Calculated properties

With r²SCAN, we obtain for RbSb(CO3)2 (C2/c) an EFG tensor eigenvalue V_zz for Rb of -4.64 ×10²¹ V/m², an electric field gradient asymmetry η at the rubidium nucleus of 0.06, a Rb quadrupolar coupling magnitude of 15.0 MHz, a highest nuclear quadrupole resonance frequency of rubidium of 7.49 MHz, an EFG tensor eigenvalue V_zz for Sb of -29.6 ×10²¹ V/m² and an electric field gradient asymmetry η at the antimony nucleus of 0.51.

With r²SCAN, we obtain for La2Ni2Cu3 intermetallic (C2/m) an EFG tensor eigenvalue V_zz for La of 15.9 ×10²¹ V/m², an electric field gradient asymmetry η at the lanthanum nucleus of 0.47, a La quadrupolar coupling magnitude of 79.1 MHz, a highest nuclear quadrupole resonance frequency of lanthanum of 16.5 MHz, an EFG tensor eigenvalue V_zz for Ni of 7.65 ×10²¹ V/m² and an electric field gradient asymmetry η at the nickel nucleus of 0.03.

With r²SCAN, we obtain for CaRuP (P4/nmm) an EFG tensor eigenvalue V_zz for Ca of -1.48 ×10²¹ V/m², an electric field gradient asymmetry η at the calcium nucleus of 0.00, a Ca quadrupolar coupling magnitude of 1.46 MHz, a highest nuclear quadrupole resonance frequency of calcium of 0.313 MHz, an EFG tensor eigenvalue V_zz for Ru of 3.48 ×10²¹ V/m² and an electric field gradient asymmetry η at the ruthenium nucleus of 0.00.

With r²SCAN, we obtain for PdPtZn2 (P4/mmm) an EFG tensor eigenvalue V_zz for Pd of 6.45 ×10²¹ V/m², an electric field gradient asymmetry η at the palladium nucleus of 0.00, a Pd quadrupolar coupling magnitude of 103 MHz, a highest nuclear quadrupole resonance frequency of palladium of 30.9 MHz, an EFG tensor eigenvalue V_zz for Zn of -2.04 ×10²¹ V/m² and an electric field gradient asymmetry η at the zinc nucleus of 0.00.

Calculations on KBe2(BO3)F2 (R-3c) with r²SCAN yield an EFG tensor eigenvalue V_zz for K of 2.86 ×10²¹ V/m², an electric field gradient asymmetry η at the potassium nucleus of 0.00, a K quadrupolar coupling magnitude of 4.18 MHz, a highest nuclear quadrupole resonance frequency of potassium of 2.09 MHz, an EFG tensor eigenvalue V_zz for Be of -0.187 ×10²¹ V/m² and an electric field gradient asymmetry η at the beryllium nucleus of 0.00.

Calculations on C10H8Cl4N2Re (Pc) with r²SCAN+rVV10 yield an EFG tensor eigenvalue V_zz for Re of -4.70 ×10²¹ V/m², an electric field gradient asymmetry η at the rhenium nucleus of 0.93, a Re quadrupolar coupling magnitude of 220 MHz and a highest nuclear quadrupole resonance frequency of rhenium of 59.0 MHz.

With r²SCAN, we obtain for YAg6O8Cl (Fm-3m) an EFG tensor eigenvalue V_zz for Ag of 4.08 ×10²¹ V/m², an electric field gradient asymmetry η at the silver nucleus of 0.87, an EFG tensor eigenvalue V_zz for Y of 0.00 ×10²¹ V/m², an EFG tensor eigenvalue V_zz for Cl of 0.00 ×10²¹ V/m², an EFG tensor eigenvalue V_zz for O of -12.0 ×10²¹ V/m² and an electric field gradient asymmetry η at the oxygen nucleus of 0.00.

With r²SCAN, we obtain for YBS3 (P2_1/c) an EFG tensor eigenvalue V_zz for Y of -4.54 ×10²¹ V/m², an electric field gradient asymmetry η at the yttrium nucleus of 0.52, an EFG tensor eigenvalue V_zz for B of 2.63 ×10²¹ V/m², an electric field gradient asymmetry η at the boron nucleus of 0.11, a B quadrupolar coupling magnitude of 2.58 MHz and a highest nuclear quadrupole resonance frequency of boron of 1.29 MHz.

With r²SCAN, we obtain for La6Ir4Ag intermetallic (Cmcm) an EFG tensor eigenvalue V_zz for Ag of 0.81 ×10²¹ V/m².

With r²SCAN+rVV10, we obtain for C7H5Cl2O2Re (P2_1/m) an EFG tensor eigenvalue V_zz for Re of 18.8 ×10²¹ V/m², an electric field gradient asymmetry η at the rhenium nucleus of 0.36, a Re quadrupolar coupling magnitude of 884 MHz, a highest nuclear quadrupole resonance frequency of rhenium of 259 MHz, an EFG tensor eigenvalue V_zz for O of -0.89 ×10²¹ V/m² and an electric field gradient asymmetry η at the oxygen nucleus of 0.91.

Calculations on ordered Pd2Ge0.5Si0.5 (Pnma) with r²SCAN yield an EFG tensor eigenvalue V_zz for Ge of 7.73 ×10²¹ V/m², an electric field gradient asymmetry η at the germanium nucleus of 0.63, a Ge quadrupolar coupling magnitude of 36.6 MHz, a highest nuclear quadrupole resonance frequency of germanium of 5.90 MHz, an EFG tensor eigenvalue V_zz for Si of 0.83 ×10²¹ V/m² and an electric field gradient asymmetry η at the silicon nucleus of 0.27.

With r²SCAN, we obtain for Sc3Fe4Ge2Si2 (Immm) an EFG tensor eigenvalue V_zz for Si of -2.54 ×10²¹ V/m² and an electric field gradient asymmetry η at the silicon nucleus of 0.51.

Calculations on the scandium indium antimonide Sc10In3Sb3 (P-62m) with r²SCAN yield an EFG tensor eigenvalue V_zz for In of 11.2 ×10²¹ V/m², an electric field gradient asymmetry η at the indium nucleus of 0.28, an In quadrupolar coupling magnitude of 209 MHz, a highest nuclear quadrupole resonance frequency of indium of 34.7 MHz, an EFG tensor eigenvalue V_zz for Sb of 9.77 ×10²¹ V/m² and an electric field gradient asymmetry η at the antimony nucleus of 0.02.

With r²SCAN+rVV10, we obtain for C3H6NO5PZn (P2_1/c) an EFG tensor eigenvalue V_zz for N of 2.58 ×10²¹ V/m², an electric field gradient asymmetry η at the nitrogen nucleus of 0.20, a N quadrupolar coupling magnitude of 1.27 MHz, a highest nuclear quadrupole resonance frequency of nitrogen of 1.02 MHz, an EFG tensor eigenvalue V_zz for Zn of -2.33 ×10²¹ V/m² and an electric field gradient asymmetry η at the zinc nucleus of 0.54.

Calculations on Fe2RhCu (Cmmm) with r²SCAN yield an EFG tensor eigenvalue V_zz for Fe of -3.20 ×10²¹ V/m², an electric field gradient asymmetry η at the iron nucleus of 0.66, an EFG tensor eigenvalue V_zz for Rh of -3.35 ×10²¹ V/m², an electric field gradient asymmetry η at the rhodium nucleus of 0.03, an EFG tensor eigenvalue V_zz for Cu of -2.44 ×10²¹ V/m² and an electric field gradient asymmetry η at the copper nucleus of 0.06.

With r²SCAN+rVV10, we obtain for C14H18Cl2HgN2 (P-4b2) an EFG tensor eigenvalue V_zz for N of -5.30 ×10²¹ V/m², a N quadrupolar coupling magnitude of 2.62 MHz, a highest nuclear quadrupole resonance frequency of nitrogen of 2.10 MHz, an EFG tensor eigenvalue V_zz for Cl of -5.90 ×10²¹ V/m² and an electric field gradient asymmetry η at the chlorine nucleus of 0.01.